Computed values

formula, symmetry, functional, result
PbSi₉, #119, GFN1-xTB (tight binding), unit cell volume (Z = 2) 473.4 Å³; volume per atom 23.67 Å³
moganite (SiO₂), #15, non-SCC DFTB (tight binding), unit cell volume (36 atoms) 451.8 Å³
FeMoS₄Cl, #129, r2SCAN+rVV10, unit cell volume (Z = 2) 353.7 Å³; volume per atom 25.27 Å³
LaNiBN, #129, PET-OMAD-S (machine-learned potential), unit cell volume 102.6 Å³; number of atoms in the cell 8
ThGa2, P6/mmm, r2SCAN, unit cell volume (Z = 1) 66.57 Å³
Li₂PtH₂, #71, r2SCAN, unit cell volume (10 atoms) 98.40 Å³
NbW, R-3m, PBEsol, unit cell volume (hexagonal axes) 101.5 Å³; number of atoms in the cell 6
Sn₃C₂Ge, #119, PET-OMAD-S (machine-learned potential), unit cell volume 234.1 Å³; number of formula units Z 2